Calculated properties

Calculations on hole transport in potassium chlorate(VII) [Pnma] with HSE06+SOC (remark: The holes are so heavy that they may hop rather than move in bands, which the calculation assumes) yield a thermopower at 600 K for a doping level of 1e+18 cm⁻³ of 880 μV/K, a thermopower at 600 K for a doping level of 1e+19 cm⁻³ of 681 μV/K, a thermopower at 600 K for a doping level of 1e+20 cm⁻³ of 483 μV/K and a thermopower at 600 K for a doping level of 1e+21 cm⁻³ of 286 μV/K.

With r²SCAN+SOC, we obtain for electrons as charge carriers in O₁₁Se₂V₂ [C2/c] a thermopower at 600 K for a doping level of 1e+18 cm⁻³ of -728 μV/K, a thermopower at 600 K for a doping level of 1e+19 cm⁻³ of -529 μV/K, a thermopower at 600 K for a doping level of 1e+20 cm⁻³ of -332 μV/K and a thermopower at 600 K for a doping level of 1e+21 cm⁻³ of -142 μV/K.

Calculations on hole transport in AsBaO₆V [P2₁/c] with HSE06+SOC yield a thermopower at 600 K for a doping level of 1e+18 cm⁻³ of 745 μV/K, a thermopower at 600 K for a doping level of 1e+19 cm⁻³ of 546 μV/K, a thermopower at 600 K for a doping level of 1e+20 cm⁻³ of 348 μV/K and a thermopower at 600 K for a doping level of 1e+21 cm⁻³ of 148 μV/K.

Calculations on electrons in BaYGe4N7 [P63mc] with HSE06+SOC yield a thermopower at 600 K for a doping level of 1e+18 cm⁻³ of -417 μV/K, a thermopower at 600 K for a doping level of 1e+19 cm⁻³ of -226 μV/K and a thermopower at 600 K for a doping level of 1e+20 cm⁻³ of -79 μV/K.

With HSE06+SOC, we obtain for hole transport in O₈V₂W [Cm] a thermopower at 600 K for a doping level of 1e+18 cm⁻³ of 742 μV/K, a thermopower at 600 K for a doping level of 1e+19 cm⁻³ of 544 μV/K, a thermopower at 600 K for a doping level of 1e+20 cm⁻³ of 348 μV/K and a thermopower at 600 K for a doping level of 1e+21 cm⁻³ of 171 μV/K.

Calculations on electrons as charge carriers in zirconium nickel tin half-Heusler with r²SCAN+SOC (remark: The undoped crystal's own electrons and holes change the coefficient by 10 μV/K or more up to 10¹⁸ per cm³ at 600 K and up to 10¹⁹ at 900 K, and the second set's often at heavier doping and lower temperature too. Those values hang on the gap, and on giving electrons and holes the same relaxation time. HSE06 gives these bands a gap of 0.58 eV) yield a thermopower at 600 K for a doping level of 1e+18 cm⁻³ of -440 μV/K, a thermopower at 600 K for a doping level of 1e+19 cm⁻³ of -449 μV/K, a thermopower at 600 K for a doping level of 1e+20 cm⁻³ of -259 μV/K and a thermopower at 600 K for a doping level of 1e+21 cm⁻³ of -95 μV/K.

With r²SCAN+SOC, we obtain for holes in Ba4B2ON4 [Cmce] a thermopower at 600 K for a doping level of 1e+18 cm⁻³ of 720 μV/K, a thermopower at 600 K for a doping level of 1e+19 cm⁻³ of 522 μV/K, a thermopower at 600 K for a doping level of 1e+20 cm⁻³ of 324 μV/K and a thermopower at 600 K for a doping level of 1e+21 cm⁻³ of 131 μV/K.

With HSE06+SOC, we obtain for hole transport in lanthanum dioxycarbonate [Ama2] a thermopower at 600 K for a doping level of 1e+18 cm⁻³ of 736 μV/K, a thermopower at 600 K for a doping level of 1e+19 cm⁻³ of 538 μV/K, a thermopower at 600 K for a doping level of 1e+20 cm⁻³ of 340 μV/K and a thermopower at 600 K for a doping level of 1e+21 cm⁻³ of 145 μV/K.

With r²SCAN+SOC, we obtain for hole transport in O₅TaV [P4/n] a thermopower at 600 K for a doping level of 1e+18 cm⁻³ of 805 μV/K, a thermopower at 600 K for a doping level of 1e+19 cm⁻³ of 606 μV/K, a thermopower at 600 K for a doping level of 1e+20 cm⁻³ of 408 μV/K and a thermopower at 600 K for a doping level of 1e+21 cm⁻³ of 211 μV/K.

With HSE06+SOC, we obtain for hole transport in O₂₀Sn₃Ti₇ [Cmmm] a thermopower at 600 K for a doping level of 1e+18 cm⁻³ of 651 μV/K, a thermopower at 600 K for a doping level of 1e+19 cm⁻³ of 453 μV/K, a thermopower at 600 K for a doping level of 1e+20 cm⁻³ of 260 μV/K and a thermopower at 600 K for a doping level of 1e+21 cm⁻³ of 99 μV/K.

With HSE06+SOC, we obtain for electrons as charge carriers in antifluorite disodium oxide a thermopower at 600 K for a doping level of 1e+18 cm⁻³ of -458 μV/K, a thermopower at 600 K for a doping level of 1e+19 cm⁻³ of -264 μV/K and a thermopower at 600 K for a doping level of 1e+20 cm⁻³ of -100 μV/K.

With HSE06 hybrid DFT, we obtain for hole transport in HoNaS₂ [R3̄m] a thermopower at 600 K for a doping level of 1e+18 cm⁻³ of 701 μV/K, a thermopower at 600 K for a doping level of 1e+19 cm⁻³ of 503 μV/K, a thermopower at 600 K for a doping level of 1e+20 cm⁻³ of 310 μV/K and a thermopower at 600 K for a doping level of 1e+21 cm⁻³ of 143 μV/K.